Simulation summary

## Hf₄NiIr in #97
DFT (r2SCAN) results
total magnetic moment: 0.43 μB per formula unit

## Sc₁₂Ni₆Si in #204
DFT (r2SCAN) results
total magnetic moment: 0.69 μB per formula unit

## Ga₁₅RhSn₈O₄₀ in #1
r2SCANh results
total magnetic moment: 0.00 μB per formula unit

## Fr2MnI6 in Fm-3m
DFT (r2SCAN) results
total magnetic moment: 3.00 μB per formula unit

## SrNi4As2 in R-3m
r2SCAN+rVV10 results
total magnetic moment: 0.00 μB per formula unit

## Ca₃Cu₈O₁₁ in #10
r2SCAN+U+rVV10 results
total magnetic moment: 0.00 μB per formula unit

## Hg₃Cd₈WTe₁₂ in #1
r2SCAN+rVV10 results
remark: the magnetic order is undecided
total magnetic moment: 0.00 μB per formula unit

## TlCa2SbSe4 in Cmmm
rev-vdW-DF2 results
total magnetic moment: 0.00 μB per formula unit

## Ho2PoS2 in Immm
hybrid DFT (HSE06) results
remark: 4f moments left out
total magnetic moment: 0.00 μB per formula unit

## EuAuSb in #194
r2SCAN+D3 results
total magnetic moment: 7.0 μB per formula unit

## Sc₆Mg₂B₈F in #156
DFT (r2SCAN) results
total magnetic moment: 0.00 μB per formula unit

## Sr₂CaFeO₄ in #47
DFT-PBE results
remark: another spin order may be lower
total magnetic moment: 3.33 μB per formula unit

## CdCrSSe in #160
DFT-PBEsol results
total magnetic moment: 0.00 μB per formula unit

## Ag₂Co₂AlGaO₆ in #25
DFT-PBEsol results
remark: not the ground state
total magnetic moment: 6.12 μB per formula unit

## Gd₄Te₃Se₄ in #12
r2SCAN+rVV10 results
total magnetic moment: 0.00 μB per formula unit

## MoO₂F₂ in #173
r2SCAN+rVV10 results
total magnetic moment: 0.00 μB per formula unit

## Mn₅S₈ in #12
r2SCAN+rVV10 results
remark: the magnetic order is undecided
total magnetic moment: 9.00 μB per formula unit

## AlBH₄ in #216
r2SCAN+rVV10 results
total magnetic moment: 0.00 μB per formula unit

## Mg₃Ag₄Sn in #229
DFT-PBE results
total magnetic moment: 0.00 μB per formula unit

## CdGa₂Se₂S₂ in #5
HSE06+D3 results
total magnetic moment: 0.00 μB per formula unit

## ZnAlPSe in #31
r2SCAN+rVV10 results
total magnetic moment: 0.00 μB per formula unit

## Ta₃Re in #123
DFT (r2SCAN) results
total magnetic moment: 0.00 μB per formula unit

## FeV2(PO4)3 in P-1
r2SCAN+U results
total magnetic moment: 7.00 μB per formula unit

## YFePt6 in P4/mmm
DFT (r2SCAN) results
total magnetic moment: 5.11 μB per formula unit